Computed values

Compound & Symmetry & Case & Method & Remark & Result \\
\hline
Sc$_{3}$Ir$_{6}$Si$_{5}$ & Pmmn & - & r2SCAN & - & mean atoms-in-molecules (AIM) basin volume for Sc 10.1 Å3; mean atoms-in-molecules (AIM) basin volume for Ir 21.2 Å3; mean atoms-in-molecules (AIM) basin volume for Si 10.7 Å3 \\
Ni$_{3}$(AsO$_{4}$)$_{2}$ & P$\bar{1}$ & at T = 600 K & r2SCAN+U & - & κ$_{lat}$ 2.5 W m-1 K-1; isotopically pure lattice thermal conductivity 2.6 W m-1 K-1; lattice thermal conductivity at a grain size of 100 nm 2.3 W m-1 K-1; phononic thermal diffusivity 0.73 mm²/s; ρc_v 3.51 MJ/(m³ K); heat-capacity-weighted relative anharmonic linewidth (% of phonon frequency) 5.3 \\
famatinite-type In$_{0.75}$Ga$_{0.25}$As & I$\bar{4}$2m & - & r2SCAN & - & Hill-averaged shear modulus G$_{H}$ 32.58 GPa; Young's modulus E in the Hill approximation 82.97 GPa; C11 90.23 GPa; C12 46.57 GPa; C13 46.69 GPa \\
chalcopyrite-type ZnGeP$_{2}$ & - & P on the Zn site & DD-RSH-CAM & - & acceptor ionization energy (0/−) 1.37 eV; transition level ε(0/−) measured down from the CBM 0.53 eV \\
GaPOS$_{3}$ & P1 & uniaxial [001] strain of +2.4% & PBEsol & - & strain energy per atom 1.102 meV/atom; longitudinal stress in uniaxial tension (+) or compression (−) 0.726 GPa \\
PtCdAg$_{3}$ & Cm & - & PET-OMat-S (machine-learned potential) & - & bulk modulus 104 GPa \\
Ga$_{2}$S$_{3}$ & Imm2 & - & r2SCAN & - & powder SHG coefficient 14.8 pm/V; max. d$_{SHG}$ (all polarizations parallel) 22.1 pm/V; Miller coefficient 0.165 pm/V \\
Ni3AlZn2Ga & C2/m & -1.6% biaxial strain in the (010) plane & r2SCAN & - & d$_{max}$ from Zn to its first coordination shell 2.453 angstrom; strain perpendicular to the (010) plane 1.157 % \\
FeSiP$_{3}$O$_{11}$ & R$\bar{3}$c & - & HSE06 & - & maximum absolute local magnetic moment on Fe (atomic-sphere integration) 4.14 μB \\
BaSrMgTeO$_{6}$ & F$\bar{4}$3m & - & r2SCAN & - & bulk modulus 131 GPa \\
CoPd5C2 & C2 & - & r2SCAN+rVV10 & - & V/N 12.3 Å³ per atom \\
RaAsH & R3m & - & r2SCAN+rVV10 & - & density-of-states mass of conduction electrons 1.1 m_0; 300 K effective density of conduction-band states N$_{C}$ 3.1e+19 cm^-3; ΔE to next CB 2.76 eV; hole effective mass 0.52 m_0; hole density-of-states effective mass 0.91 m_0; effective density of states in the valence band at 300 K 2.2e+19 cm^-3 \\
NaGdZn6Ni12O32 & Cm & - & r2SCAN+U & the magnetic order is undecided & highest magnetic moment on any atom 6.79 μB; magnetic polarization J 0.16 T; energy gain of the FM state over the most stable alternative spin configuration 0.0 meV per magnetic atom \\
C$_{3}$H$_{3}$NOS$_{2}$ & P2$_{1}$/c & - & r2SCAN+rVV10 & - & elastic tensor component C$_{44}$ 9.3 GPa; elastic tensor component C$_{55}$ 8.9 GPa; elastic tensor component C$_{66}$ 14.1 GPa; elastic tensor component C$_{15}$ 7.2 GPa; elastic tensor component C$_{25}$ 1.4 GPa; elastic tensor component C$_{35}$ -0.4 GPa \\
ScGe & Cmcm & - & r2SCAN with the RPA's correction & - & RPA-corrected mean E$_{vac}$ for a set of vacancies 1.81 eV \\
AuGa$_{4}$S$_{7}$ & Pmn2$_{1}$ & - & r2SCAN+rVV10 shifted to the HSE06 gap & - & theoretical absorption onset relative to the band gap 0.02 eV; direct absorption onset at α = 10 μm⁻¹ 0.75 eV; theoretical maximum power conversion efficiency of a 0.5 μm thick solar cell from direct absorption 19.5 % \\